rhombohedral BaTiO$_{3}$, under an applied pressure of 15 GPa by DFT-PBEsol (remark: doubtful: two programs disagree under PBEsol) → frequency of the lowest Γ-point optical mode (negative values denote imaginary frequencies) 132.5 1/cm, α$_{V}$/3 (300 K) 7.563 10⁻⁶/K, mode-averaged Grüneisen parameter at room temperature 1.982; vs experimental value: BaTiO3 (perovskite, P4mm) at ambient pressure: linear thermal expansion coefficient 10 10⁻⁶/K (300 to 700 K); BaTiO3 (tetragonal perovskite, P4mm) at ambient pressure: Grüneisen parameter 1 (293 K)
orthorhombic Cd$_{2}$HgBeS$_{4}$ (Pmm2, #25) by DFT-PBEsol → frequency of the lowest Γ-point optical mode (negative values denote imaginary frequencies) 31.67 1/cm
Cr3N2 (R-3m), -0.8% uniaxial strain along [1-100] by MACE-MPA-0 (machine-learned potential) → frequency of the lowest Γ-point optical mode (negative values denote imaginary frequencies) 142.7 1/cm
cubic Ni (Pm$\bar{3}$n, #223) by EAM (force field) → frequency of the lowest Γ-point optical mode (negative values denote imaginary frequencies) 100.3 1/cm
orthorhombic GaO (Imm2, #44), +1% [010] uniaxial strain, lateral dimensions fixed by DFT-r2SCAN → frequency of the lowest Γ-point optical mode (negative values denote imaginary frequencies) 135.6 1/cm, mean high-frequency relative permittivity 4.123, isotropically averaged refractive index n(λ → ∞) 2.030
TaMn4Os (F-43m) by DFT-r2SCAN → frequency of the lowest Γ-point optical mode (negative values denote imaginary frequencies) 97.27 1/cm
rhombohedral MoGeO$_{2}$ (R$\bar{3}$m, #166), uniaxially strained by -2% along [11$\bar{2}$0] by SevenNet-0 (machine-learned potential) → frequency of the lowest Γ-point optical mode (negative values denote imaginary frequencies) 67.76 1/cm
Ga5AlN6 (Cmmm), +1% biaxial strain in the (001) plane by DFT-r2SCAN → frequency of the lowest Γ-point optical mode (negative values denote imaginary frequencies) 146.6 1/cm, mean high-frequency relative permittivity 6.886, isotropically averaged refractive index n(λ → ∞) 2.624
FrK3Cl4 (Cmmm) by DFT-r2SCAN → frequency of the lowest Γ-point optical mode (negative values denote imaginary frequencies) 39.74 1/cm
trigonal WMo$_{2}$S$_{5}$Te (P3m1, #156), +0.5% equibiaxial strain in (0001) by GFN1-xTB (tight binding) (remark: doubtful: it relaxed to a cell whose proportions differ from the given one's by over 8%) → frequency of the lowest Γ-point optical mode (negative values denote imaginary frequencies) 20.57 1/cm
Ta4CoCuAl4 (Amm2) by DFT-r2SCAN → frequency of the lowest Γ-point optical mode (negative values denote imaginary frequencies) 89.59 1/cm
orthorhombic Ca$_{3}$TaN$_{3}$ (Cmcm, #63) by MACE-MPA-0 (machine-learned potential) → frequency of the lowest Γ-point optical mode (negative values denote imaginary frequencies) 51.01 1/cm
orthorhombic Ir$_{6}$Zn$_{3}$Al$_{2}$Ga (Immm, #71) by DFT-PBEsol → frequency of the lowest Γ-point optical mode (negative values denote imaginary frequencies) 81.57 1/cm
tetragonal SnGe$_{4}$SeTe$_{4}$ (I4/mmm, #139) by PET-MAD-S 1.6 (machine-learned potential) → frequency of the lowest Γ-point optical mode (negative values denote imaginary frequencies) -97.57 1/cm
trigonal Hf$_{2}$Sn$_{3}$S$_{10}$ (P$\bar{3}$m1, #164) by rVV10 → frequency of the lowest Γ-point optical mode (negative values denote imaginary frequencies) 13.94 1/cm
monoclinic AlPS$_{2}$Se$_{2}$ (C2, #5) by DFT-PBEsol → frequency of the lowest Γ-point optical mode (negative values denote imaginary frequencies) 58.94 1/cm, mean high-frequency relative permittivity 6.274, average lattice thermal conductivity at room temperature 3.116 W m⁻¹ K⁻¹, mean κ$_{lat}$ of the monoisotopic crystal at room temperature 3.168 W m⁻¹ K⁻¹, isotropically averaged refractive index n(λ → ∞) 2.505
tetragonal AlGa$_{3}$N$_{4}$ (I$\bar{4}$2m, #121) by DFT-r2SCAN → frequency of the lowest Γ-point optical mode (negative values denote imaginary frequencies) 209.3 1/cm, mean high-frequency relative permittivity 5.114, isotropically averaged refractive index n(λ → ∞) 2.261, n$_{e}$ − n$_{o}$ -0.002
monoclinic TaAu$_{5}$ (C2/m, #12), under an applied pressure of 12 GPa by DFT-PBEsol → frequency of the lowest Γ-point optical mode (negative values denote imaginary frequencies) 56.64 1/cm
Mg2HgZn2Se5 (I-4m2), at 1 GPa by DFT-r2SCAN → frequency of the lowest Γ-point optical mode (negative values denote imaginary frequencies) 24.37 1/cm, mean high-frequency relative permittivity 6.039, isotropically averaged refractive index n(λ → ∞) 2.457
monoclinic In$_{2}$Ga$_{2}$P$_{2}$SbAs (P2, #3) by PET-OMAD-S (machine-learned potential) → frequency of the lowest Γ-point optical mode (negative values denote imaginary frequencies) 47.80 1/cm
La2BiO2 (I4/mmm), +0.8% biaxial strain in the (001) plane by SevenNet-l3i5 (machine-learned potential) → frequency of the lowest Γ-point optical mode (negative values denote imaginary frequencies) 51.45 1/cm
orthorhombic Sn$_{3}$Si$_{2}$C$_{3}$ (Fmm2, #42), lattice fixed to that of Ge$_{3}$Si$_{2}$C$_{3}$ by DFT-PBEsol → frequency of the lowest Γ-point optical mode (negative values denote imaginary frequencies) 60.06 1/cm
trigonal Sc$_{3}$GaAl$_{2}$N$_{6}$ (P3m1, #156) by MACE-MPA-0 (machine-learned potential) → frequency of the lowest Γ-point optical mode (negative values denote imaginary frequencies) 70.46 1/cm
orthorhombic LaMoN$_{3}$ (Ama2, #40), lattice fixed to that of YMoN$_{3}$ by DFT-PBEsol → frequency of the lowest Γ-point optical mode (negative values denote imaginary frequencies) 32.52 1/cm
trigonal TiSn$_{2}$Se$_{6}$ (P$\bar{3}$1m, #162) by HSE06+D3(BJ) → frequency of the lowest Γ-point optical mode (negative values denote imaginary frequencies) -37.68 1/cm
hexagonal ZrNi$_{2}$Zn$_{3}$ (P6/mmm, #191) by HSE03 → frequency of the lowest Γ-point optical mode (negative values denote imaginary frequencies) 34.97 1/cm
rhombohedral CoPdNi$_{2}$ (R3m, #160) by DFT-r2SCAN → frequency of the lowest Γ-point optical mode (negative values denote imaginary frequencies) 74.47 1/cm
Gd3Te2Se (P-3m1) by DFT-r2SCAN (remark: not the ground state) → frequency of the lowest Γ-point optical mode (negative values denote imaginary frequencies) 70.82 1/cm
tetragonal HfSn$_{3}$O$_{8}$ (P$\bar{4}$m2, #115), uniaxially strained by -0.5% along [001] by DFT-PBEsol → frequency of the lowest Γ-point optical mode (negative values denote imaginary frequencies) 43.70 1/cm, mean high-frequency relative permittivity 4.194, isotropically averaged refractive index n(λ → ∞) 2.048, n$_{e}$ − n$_{o}$ 0.021
Heusler YCu2In (Fm-3m) by PET-OMat-S (machine-learned potential) → frequency of the lowest Γ-point optical mode (negative values denote imaginary frequencies) 101.1 1/cm
tetragonal Mg$_{3}$ZrPd$_{4}$ (P4/mmm, #123) by PET-OMat-S (machine-learned potential) → frequency of the lowest Γ-point optical mode (negative values denote imaginary frequencies) 62.51 1/cm
ScAlN2 (P4/mmm), at 6 GPa by DFT-PBEsol → frequency of the lowest Γ-point optical mode (negative values denote imaginary frequencies) 219.8 1/cm